[PET-OMat-S (machine-learned potential)] Fe5PtCoNi3 intermetallic (P4mm, tetragonal): conventional cell volume (10 atoms) = 115.9 Å³
[DFT-r2SCAN] InAlTe3 (Cc): conventional cell volume = 698.6 Å³, number of atoms in the cell = 20
[DFT-r2SCAN] zinc tin arsenide (R3m, rhombohedral): conventional cell volume (hexagonal axes) = 303.6 Å³, number of formula units Z = 3
[MACE-MPA-0 (machine-learned potential)] In5N3Sb2 (R3m, rhombohedral): conventional cell volume (hexagonal axes) = 652.6 Å³, number of atoms in the cell = 30
[MACE-MPA-0 (machine-learned potential)] lead hafnium titanium oxide Pb2HfTiO6 (P4mm, tetragonal): conventional cell volume = 138.2 Å³, number of atoms in the cell = 10
[HSE12] Sr2Fe2OS2F2 (I4/mmm): conventional cell volume = 296.1 Å³, number of formula units Z = 2
[SCAN] iridium monoboride (P-6m2, hexagonal): conventional cell volume = 21.03 Å³, number of atoms in the cell = 2
[r²SCAN+U] LaCr3O6 (C2/m): conventional cell volume = 254.6 Å³, number of atoms in the cell = 20
[rigid-ion Morse (force field)] kyanite (Al2SiO5) (P-1): conventional cell volume = 290.8 Å³, number of atoms in the cell = 32
[DFT (LDA)] Cd4TeS3 (P-43m, cubic): conventional cell volume = 206.4 Å³, number of atoms in the cell = 8, volume per atom = 25.80 Å³
[DFT (LDA)] lead scandium niobate (Pmm2, orthorhombic): conventional cell volume (Z = 1) = 132.1 Å³
[PET-OMat-S (machine-learned potential)] BaCoF6 (R-3m): conventional cell volume (hexagonal axes, Z = 3) = 342.6 Å³, volume per atom = 14.28 Å³
[PET-OMat-S (machine-learned potential)] Ti6NbMoGe4 (C2/m): conventional cell volume = 383.9 Å³, number of formula units Z = 2
[DFT-PBEsol] CdNa2GeO4 (I-4, tetragonal): conventional cell volume = 232.6 Å³, number of formula units Z = 2, volume per atom = 14.54 Å³
[DFT-PBEsol] rhodium palladium cadmium silicide Rh4Pd6CdSi5 (Pm, monoclinic): conventional cell volume (16 atoms) = 223.7 Å³, volume per atom = 13.98 Å³
[DFT-r2SCAN] TaO2 (Fm-3m): conventional cell volume = 122.6 Å³, number of formula units Z = 4, volume per atom = 10.22 Å³